Simulation summary

Crystal; Functional; Remark; Result
SnTe(100)/GeAsSe(001); r2SCAN+rVV10; -; "interface separation energy 0.295 J/m²; shortest interfacial contact distance 3.48 Å; interface dipole -0.0354 eV"
NdAlO₃(10-14)/CdZnTe₂(100) [zincblende (110)]; r2SCAN+rVV10; -; "interface separation energy 0.772 J/m²; shortest interfacial contact distance 1.96 Å; interface dipole -0.648 eV"
Ru(0001)/LiH(100), coincidence cell 2; r2SCAN+rVV10; this method failed a lab check: work of separation; interface separation energy 1.60 J/m²
MgO(100)/MgF₂(100); r2SCAN+rVV10; -; "interface separation energy 1.04 J/m²; shortest interfacial contact distance 1.96 Å; interface dipole -0.682 eV"
BaAgP(0001)/Bi₂O₂Te(103); r2SCAN+rVV10; -; "interface separation energy 0.728 J/m²; shortest interfacial contact distance 2.53 Å"
Pd₁₃Te₃(110)/TiSi(110); r2SCAN+rVV10; -; "interface separation energy 3.49 J/m²; shortest interfacial contact distance 2.30 Å; contact potential difference Φ(Pd₁₃Te₃) − Φ(TiSi) 0.900 eV"
FeBO₃(0001)/hexagonal BN(0001); r2SCAN+rVV10; -; "interface separation energy 0.29 J/m²; shortest interfacial contact distance 2.90 Å; interface dipole 0.34 eV"
RbH(100)/Pb₂ZrTiO₆(110) [perovskite (100)]; r2SCAN+rVV10; -; "interface separation energy 1.62 J/m²; shortest interfacial contact distance 1.98 Å; interface dipole -1.77 eV"
CdSnP₂(100)/Ba₂MgWO₆(100); r2SCAN+rVV10; -; "interface separation energy 0.64 J/m²; shortest interfacial contact distance 1.64 Å; interface dipole 2.60 eV"
Fm-3m Ir(100) on I4/mmm HfH2(101); r2SCAN+rVV10; -; "interface separation energy 4.93 J/m²; shortest interfacial contact distance 2.64 Å; contact potential difference Φ(Ir) − Φ(HfH₂) 1.96 eV"
cubic CdSe(110)/AlInAs₂(112) [zincblende (110)], coincidence cell 2; r2SCAN+rVV10; -; "interface separation work (W_sep) 1.30 J/m²; shortest interfacial contact distance 2.44 Å; interface dipole -0.02 eV"
ZnTe(110)/SrCaSi(100); r2SCAN+rVV10; -; "interface separation energy 1.23 J/m²; shortest interfacial contact distance 2.29 Å; interface dipole 2.41 eV"
Nb₃B₂(100)/TiC(100), coincidence cell 2; r2SCAN+rVV10; -; "interface separation energy 3.40 J/m²; shortest interfacial contact distance 1.58 Å; contact potential difference Φ(Nb₃B₂) − Φ(TiC) -0.00405 eV"
TbZn(110)/AlGa₃N₄(010) [wurtzite (11-20)]; r2SCAN+rVV10; this method failed a lab check: work of separation; interface separation energy 2.19 J/m²
Y₂MoO₆(100)/ZrSe₃(001); r2SCAN+rVV10; -; "interface separation energy 0.359 J/m²; shortest interfacial contact distance 2.89 Å; interface dipole 0.280 eV"
TiAlN₂(001) [rock salt (100)]/Bi₂Se₃(0001); r2SCAN+rVV10; this method failed a lab check: work of separation; interface separation energy 1.01 J/m²
ScSi(001)/AlGaN₂(010) [wurtzite (10-10)]; r2SCAN+rVV10; this method failed a lab check: work of separation; interface separation energy 1.90 J/m²
WC(10-10)/TlCl(110); r2SCAN+rVV10; this method failed a lab check: work of separation; interface separation energy 0.47 J/m²
Pd(111) in contact with MoSi₂(101); r2SCAN+rVV10; this method failed its lab check; "work of interfacial separation per unit area 4.33 J/m²; work of adhesion Wad (at most 2γ_metal) 3.78 J/m²; contact angle 0 °"
I4/mmm SrO2(001) on P21/c TaON(100); r2SCAN+rVV10; -; "interface separation energy 1.62 J/m²; shortest interfacial contact distance 2.17 Å; interface dipole -3.42 eV"
Ni₃Si(110)/Cd₂GeAs₄(001); r2SCAN+rVV10; this method failed a lab check: work of separation; interface separation energy 2.55 J/m²
MoSe₂(0001)/MgGeN₂(010); r2SCAN+rVV10; -; "interface separation energy 0.365 J/m²; shortest interfacial contact distance 2.97 Å; interface dipole -0.0230 eV"
Pt(100)/ZrPtGe(100); r2SCAN+rVV10; -; "interface separation energy 5.51 J/m²; shortest interfacial contact distance 2.50 Å; contact potential difference Φ(Pt) − Φ(ZrPtGe) 2.15 eV"
P42/mnm IrO2(100) on Fm-3m Mg2Ge(110); r2SCAN+rVV10; this method failed a lab check: work of separation; interface separation energy 3.43 J/m²
NbB₂(0001)/Ti₂AlC(0001); r2SCAN+rVV10; -; "interface separation energy 7.93 J/m²; shortest interfacial contact distance 2.36 Å; contact potential difference Φ(NbB₂) − Φ(Ti₂AlC) 1.65 eV"
Cs₂PbCl₆(111)/Si(100), coincidence cell 3; r2SCAN+rVV10; -; "interface separation energy 1.63 J/m²; shortest interfacial contact distance 2.09 Å; interface dipole 0.197 eV"
Sn(100) in contact with InTaO₄(−111); r2SCAN+rVV10; this method failed a lab check: a work of adhesion's change between two substrates; "work of interfacial separation per unit area 0.66 J/m²; work of adhesion Wad (at most 2γ_metal) 0.66 J/m²; contact angle 83 °"
Mo(110) in contact with diamond-type C(111); r2SCAN+rVV10; this method failed its lab check; "work of interfacial separation per unit area 2.88 J/m²; work of adhesion Wad (at most 2γ_metal) 2.88 J/m²; contact angle 98 °"
Nb₃Sn(100)/CaAg(010); r2SCAN+rVV10; -; "interface separation energy 1.90 J/m²; shortest interfacial contact distance 2.81 Å; contact potential difference Φ(Nb₃Sn) − Φ(CaAg) 0.901 eV"
P63/mcm Ti5Si3(0001) on P63/m Si3N4(0001); r2SCAN+rVV10; this method failed a lab check: work of separation; interface separation energy 3.84 J/m²
Cu(111)/Ni₂In₃(0001); r2SCAN+rVV10; -; "interface separation energy 2.27 J/m²; shortest interfacial contact distance 2.55 Å; contact potential difference Φ(Cu) − Φ(Ni₂In₃) 0.594 eV"
Zr₅Te₄(100)/Sb₂Te(0001), coincidence cell 2; r2SCAN+rVV10; -; "interface separation energy 0.405 J/m²; shortest interfacial contact distance 3.10 Å; contact potential difference Φ(Zr₅Te₄) − Φ(Sb₂Te) -0.922 eV"